According to MACE-MPA-0 (machine-learned potential), intermetallic Mg6NbV2Pb3 (space group C2/m) (on the lattice of Mg6Ti2NbPb3) (remark: without LO-TO splitting) has a highest-frequency Γ mode without LO–TO splitting of 256 cm^-1.
According to r²SCAN, intermetallic La6ScMg5 (space group Cmmm) has an average QTAIM charge of La of 0.58 e, an average QTAIM charge of Sc of -0.85 e and an average QTAIM charge of Mg of -0.53 e.
According to HSE, C9H7BrN2O4 (space group P21) has a computed band gap E_g of 3.14 eV.
According to r²SCAN, the (110) face of intermetallic Ti3WIr2 (space group Cmmm) (outermost layer a half layer of Ti, subsurface Ir, Ti and W) has a scalar surface stress ½ Tr f (positive if tensile) of 2.6 N/m.
According to a model fitted to full electron-phonon transport (PBEsol, on bands fitted to HSE06's, with spin-orbit coupling), AgAl2AsTe2 (space group I-4m2) (carriers: holes) (remark: not converged) has an optimised power factor S²σ for hole doping (directional mean, model calibrated on full matrix elements) of 11 μW/(cm K²).
According to r²SCAN, the sodium lead plutonium sulfide Na2PbPuS4 (space group P2/m) has a Pu-site μ_spin magnitude (incl. SOC) of 3.88 μ_B.
According to CHGNet 0.3.0+D3(BJ) (machine-learned potential), Se1 Te2 (space group P63mc) (at 1.5 GPa) has a wavenumber of the lowest-lying optical phonon at the Brillouin zone centre (negative if imaginary) of -36.45 cm^-1.
At the r²SCAN+rVV10 level, the rubidium zinc antimonide Rb2Zn5Sb4 (space group Cmcm) shows a formation energy per atom of -0.30 eV per atom.
At the r²SCAN+SOC level, Ti2Co2Pt (space group Cmcm) shows an orbital moment per Ti atom (M ∥ a) of -0.001 μ_B and an orbital moment per Co atom (M ∥ a) of 0.052 μ_B.
At the HSE level, the calcium lead chloride Ca2PbCl6 (space group P-31m) shows a computed band gap E_g of 5.25 eV.
At the r²SCAN+U level, CoTa3(PO4)6 (space group P1) shows an E_above_hull of 0.0 meV atom⁻¹, a mass density of 4.09 g cm⁻³ and a SOC-corrected formation energy of -2.649 eV per atom.
At the r²SCAN level, Cr1 Cu1 Rb1 S1 Se1 Te1 (space group P21/m) shows a formation energy per atom of -0.82 eV per atom.
According to r²SCAN+rVV10 with HSE06 band edges, O incorporated on the Bi sublattice in strontium bismuth iodide Sr4BiI5 (space group C2/m) has a zero-phonon line (ZPL) for electron capture at q = +1 of 1.21 eV and a structural relaxation energy after a defect of charge +1 captures an electron of 0.94 eV.
At the HSE level, As1 Bi1 S3 (space group Pnma) shows a computed direct gap E_g^dir of 1.18 eV.
According to GW (G₀W₀@HSE06), the calcium niobium oxide Ca3Nb2O8 (space group R-3m) has a computed band gap E_g of 6.24 eV.
At the r²SCAN+SOC level, Ti4CoNi (space group P4/mmm) shows a local orbital moment on Ni for spin quantisation along the c axis of 0.003 μ_B, an orbital moment per Co atom (M ∥ a) of 0.037 μ_B and an orbital moment per Ni atom (M ∥ a) of 0.004 μ_B.
At the r²SCAN+U level, Cr2UO6 (space group P-31m) shows a Cr-site μ_spin magnitude (incl. SOC) of 2.36 μ_B.
At the r²SCAN+rVV10 level, the barium nickel silver silicide Ba2NiAg3Si2 (space group P3m1) shows a near-Fermi-level density of states (DOS, window half-width ≈ 0.2 eV) of 0.418 states/eV per atom.
According to r²SCAN, Ti3Sn2N5 (space group C2/m) (-3% biaxial strain in the (010) plane) has a longest Sn–X distance (X = first-shell neighbor) of 2.309 Å and an ε_⊥ (normal to the (010) plane) of 1.058 %.
At the r²SCAN with HSE06's opening level, a-SiO2/largely crystalline HfO2 with a layer of (Ba,La)O_x, Ba:La = 50:50 (remark: a learned potential made the glass) shows a computed slab bandgap of 4.833 eV.
According to MACE-MPA-0 (machine-learned potential), Al1 As1 In3 P3 (space group Amm2) has a wavenumber of the lowest-lying optical phonon at the Brillouin zone centre (negative if imaginary) of 53.16 cm^-1.
According to r²SCAN with HSE06 band edges, Ga2AsP(110) covered by Ba (remark: this method failed a lab check: a barrier's change between two contacts on one III–V crystal; this method failed a lab check: a barrier's change between two nitrides or other such compounds on Si or Ge) has an n-type barrier height of 1.40 eV and a p-type barrier height of 0.405 eV.
According to r²SCAN, the tantalum selenide TaSe4 (space group P4/mcc) has a CIE 1976 lightness of 67, a colour parameter a* of 2, a yellowness (b*) of -3 and a CIELAB chroma of 3.
At the optB88-vdW level, Al1 S2 Sb1 Te1 (space group Cmc21) shows a formation energy per atom of -0.57 eV per atom.
According to HSE06+SOC, electron transport in niobium palladium sulfide Nb2PdS5 (space group C2/m) has a thermoelectric power (TEP) at 300 K with doping of 1e+18 per cubic centimetre of 24 μV K⁻¹, a thermoelectric power (TEP) at 300 K with doping of 1e+19 per cubic centimetre of 24 μV K⁻¹, a thermoelectric power (TEP) at 300 K with doping of 1e+20 per cubic centimetre of 20 μV K⁻¹ and a thermoelectric power (TEP) at 300 K with doping of 1e+21 per cubic centimetre of -19 μV K⁻¹.
At the r²SCAN+U level, Ba2 Fe1 Ge2 O7 (space group P-421m) shows a square root of the c-axis mean-square displacement (MSD) of O at 298 K of 0.099 Å and an rms vibrational amplitude of oxygen in a direction perpendicular to c at 298 K of 0.117 Å.
According to HSE, Ga2 Ge2 Se5 (space group Pna21) has a computed direct gap E_g^dir of 2.40 eV.
According to r²SCAN, Rb2N3I (space group P4/mbm) has a lattice constant a of 6.290 Å, a cell length c of 8.061 Å, a mass density of 3.539 g cm⁻³, an average nearest-neighbor distance of 2.257 Å and an average nearest-neighbor distance around Rb (CN = 4) of 3.108 Å.
At the r²SCAN+rVV10 level, Cs2Rb3CuSb2 (space group R-3m) shows an E_above_hull of 11 meV atom⁻¹, an E_coh of 2.21 eV per atom, a mass density of 4.28 g cm⁻³ and a SOC-corrected formation energy of -0.492 eV per atom.
At the HSE level, Ge on C's site next to O on C's site in C (space group Fd-3m) shows an E(-/2-) - E_VBM of 4.51 eV and an E_CBM - E(-/2-) of 0.80 eV.
According to r²SCAN, LiPaNpO6 (space group P-31c) has a principal EFG component V_zz at the Li site of -0.059 ×10²¹ V/m², a quadrupole asymmetry parameter for lithium of 0.00, a magnitude of C_Q(Li) of 0.057 MHz, a highest nuclear quadrupole resonance frequency of lithium of 0.028 MHz, a principal EFG component V_zz at the O site of 2.87 ×10²¹ V/m² and a quadrupole asymmetry parameter for oxygen of 0.60.
At the r²SCAN level, Sr8In2P (space group C2/m) shows a 5s orbital population per In atom (occupied states) of 1.7, an indium 5s band centre (filled states only, Fermi level at zero) of -5.06 eV, a 5p orbital population per In atom (occupied states) of 3.4, an indium 5p band centre (filled states only, Fermi level at zero) of -0.84 eV, a 3p orbital population per P atom (occupied states) of 5.0 and a phosphorus 3p band centre (filled states only, Fermi level at zero) of -2.18 eV.